Simulation summary

crystal	space group	functional	remark	result
ScCoAl	Amm2	r2SCAN	-	conventional cell volume 373.0 Å³; number of formula units Z 8
cubic Ra3AcHf2Zr2O12	Pn-3m, cubic	r2SCAN	-	conventional cell volume 600.0 Å³; number of formula units Z 2
CeIr2	Fd-3m	vdW-DF2	-	conventional cell volume (Z = 8) 486.0 Å³
triclinic Fe2F5	P-1, triclinic	r2SCAN+U	-	conventional cell volume (14 atoms) 205.4 Å³
rock-salt tin monotelluride	Fm-3m, cubic	r2SCAN+rVV10	-	conventional cell volume (8 atoms) 255.3 Å³
trigonal MgBeZn4Se6	P3m1, trigonal	r2SCAN	-	conventional cell volume (12 atoms) 268.7 Å³
Co3Ir2Si5	C2/m	PBEsol	-	conventional cell volume (Z = 2) 237.1 Å³
monoclinic Cr3Mg4Al4	Cm, monoclinic	PET-OMat-S (machine-learned potential)	-	conventional cell volume 377.8 Å³; number of atoms in the cell 22; volume per atom 17.17 Å³
hexagonal Ti2NSb	P6_3/mmc, hexagonal	PET-OMAD-S (machine-learned potential)	-	conventional cell volume (8 atoms) 113.0 Å³
CuPbO2	P4mm	rev-vdW-DF2	-	conventional cell volume 59.54 Å³; number of formula units Z 1
tetragonal NaZnAs	P4/nmm, tetragonal	r2SCANh	-	conventional cell volume (Z = 2) 120.9 Å³
monoclinic Ba2MnB2O6	C2/m, monoclinic	r2SCAN	not the ground state	conventional cell volume 285.1 Å³; number of atoms in the cell 22
cubic MgInCl3	Pm-3m, cubic	PBEsol	-	conventional cell volume 119.1 Å³; number of formula units Z 1; volume per atom 23.82 Å³
rhombohedral YCrF6	R-3, rhombohedral	r2SCAN	-	conventional cell volume (hexagonal axes, Z = 3) 405.5 Å³
tetragonal Mo2V2FeCoGa2	P-4m2, tetragonal	PBEsol	-	conventional cell volume 104.7 Å³; number of atoms in the cell 8
orthorhombic Ba2CuGeSi2	Fmmm, orthorhombic	r2SCAN	-	conventional cell volume 1235 Å³; number of formula units Z 8